Simulation summary

r²SCAN+D3(BJ) predicts that Pd5SnSe2 [I4/mmm] has a unit cell volume of 285.2 Å³, a number of formula units Z of 2 and a volume per atom of 17.83 Å³.

DFT (LDA) gives AgGaPH [P3m1] a unit cell volume of 57.86 Å³ and a number of formula units Z of 1.

r²SCAN-L gives KAgPtF6 [P312] a unit cell volume of 155.8 Å³, a number of atoms in the cell of 9 and a volume per atom of 17.31 Å³.

DFT (r2SCAN) predicts that BaSrSn2N4 [I-4] has a unit cell volume of 285.0 Å³ and a number of formula units Z of 2.

GAM predicts that ordered CdSe0.75S0.25 [Amm2] has a unit cell volume (16 atoms) of 508.8 Å³.

r²SCAN+rVV10 predicts that CoPt3Bi8 [P2/m] has a unit cell volume (Z = 1) of 305.3 Å³ and a volume per atom of 25.44 Å³.

DFT (r2SCAN) predicts that HfRuCoGa [F-43m] has a unit cell volume of 228.1 Å³ and a number of atoms in the cell of 16.

DFT (r2SCAN) gives NbMoB2 [Amm2] a unit cell volume of 86.64 Å³, a number of formula units Z of 2 and a volume per atom of 10.83 Å³.

DFT (r2SCAN) gives La2Zn7Ga [P-4m2] a unit cell volume of 194.0 Å³ and a number of formula units Z of 1.

r²SCAN+rVV10 gives Tl2SnTe2 [Cm] a unit cell volume of 992.1 Å³ and a number of atoms in the cell of 30.

MACE-MPA-0 (machine-learned potential) gives HfGeSi2N4O2 [P1] a unit cell volume of 141.4 Å³ and a number of formula units Z of 1.

Stillinger-Weber (force field) predicts that ordered CdSe0.5Te0.125S0.375 [R3m] has a unit cell volume (hexagonal axes, 48 atoms) of 1311 Å³.